Calculated properties

* beryllium ferrite (BeFe2O4) in Fd-3m: r²SCAN volume of the conventional unit cell 518.0 Å³, number of formula units Z 8
* InGaAlP3 in Cm: GGA-PBE volume of the conventional unit cell 542.6 Å³, number of formula units Z 4, volume per atom 22.61 Å³
* Fe2RhSi in P42/mmc: r²SCAN volume of the conventional unit cell 96.96 Å³, number of atoms in the cell 8
* CaPd2GeSi in I4mm: GGA-PBEsol volume of the conventional unit cell (Z = 2) 176.6 Å³, volume per atom 17.66 Å³
* Mg5ZnO6 in C2/m: r²SCAN volume of the conventional unit cell 223.4 Å³, number of formula units Z 2, volume per atom 9.310 Å³
* V5MnCo4 in P4/mmm: r²SCAN (remark: doubtful) volume of the conventional unit cell 119.6 Å³, number of atoms in the cell 10, volume per atom 11.96 Å³
* CuRhAl2 in P4/mmm: PET-OMat-S (machine-learned potential) volume of the conventional unit cell (Z = 1) 53.73 Å³
* LiScSe2 in R-3m: AM05 volume of the conventional unit cell (hexagonal axes) 242.8 Å³, number of formula units Z 3
* Pb2HfSnO6 in I4mm: GGA-PBEsol volume of the conventional unit cell (20 atoms) 277.0 Å³
* Y6PbSn in P4/mmm: SevenNet-l3i5 (machine-learned potential) volume of the conventional unit cell (8 atoms) 230.8 Å³
* Ta7Co6 in R-3m: EAM (force field) volume of the conventional unit cell (hexagonal axes) 569.2 Å³, number of formula units Z 3
* La2MoO6 in I-42m: HSE volume of the conventional unit cell (Z = 2) 296.8 Å³, volume per atom 16.49 Å³
* MgRuGa in Pmmm: HSE volume of the conventional unit cell 53.80 Å³, number of atoms in the cell 3, volume per atom 17.93 Å³
* La4BiS7 in P-4m2: HISS volume of the conventional unit cell (Z = 1) 287.5 Å³
* Mn3CoIn4 in P4/mmm: GGA-PBEsol volume of the conventional unit cell 127.7 Å³, number of atoms in the cell 8
* LaY4 in I4/m: HSE volume of the conventional unit cell 345.6 Å³, number of formula units Z 2
* ScZrNO2 in Imma: GGA-PBEsol volume of the conventional unit cell 244.6 Å³, number of formula units Z 4, volume per atom 12.23 Å³
* Bi2ScGaO6 in P21/c: r²SCAN volume of the conventional unit cell (Z = 2) 246.8 Å³
* MoSb in P-6m2: GGA-PBE volume of the conventional unit cell (2 atoms) 39.94 Å³
* U3Fe2PtGa3 in P-6: GGA-PBEsol (remark: doubtful) volume of the conventional unit cell (9 atoms) 149.3 Å³, volume per atom 16.59 Å³
* CaCuB in P-6m2: rVV10 volume of the conventional unit cell 48.85 Å³, number of atoms in the cell 3
* MoRu6Al5 in Immm: r²SCAN volume of the conventional unit cell (Z = 2) 324.2 Å³
* vanadium monoselenide (VSe) in Pnma: PET-OMat-S (machine-learned potential) volume of the conventional unit cell (8 atoms) 128.9 Å³, volume per atom 16.11 Å³
* HfZr2NbO8 in Cm: SevenNet-0 (machine-learned potential) volume of the conventional unit cell 346.6 Å³, number of atoms in the cell 24